Simulation summary

[r2SCAN+rVV10] cubic La6Ga2NF in Fm-3m, #225: formation energy = -1.20 eV/atom
[the Bethe-Salpeter equation (on r2SCAN's bands)] orthorhombic ZnTa2O6 (zinc tantalate) in Imm2, #44: binding energy of the lowest singlet exciton by the Bethe-Salpeter equation = 0.415 eV, height of the lowest singlet exciton above the lowest triplet = 8.1 meV, best-polarised oscillator strength of the first bright exciton = 0.5 per nm³, total oscillator strength of the first bright exciton = 0.18 per nm³, separation of the lowest singlet from the first that isn't dark = 0.000 meV, height of the first bright exciton above the lowest singlet = 230 meV
[r2SCAN+rVV10] SnH6C2OSF2 in P-1: elastic constant (C11) = 20.8 GPa, elastic constant (C12) = 8.5 GPa, elastic constant (C13) = 9.2 GPa, elastic constant (C22) = 24.5 GPa, elastic constant (C23) = 5.8 GPa, elastic constant (C33) = 22.3 GPa
[r²SCAN] hexagonal ThNi5 in P6/mmm, #191: magnetisation = 0.19 T, spin polarisation at Fermi level = -49 %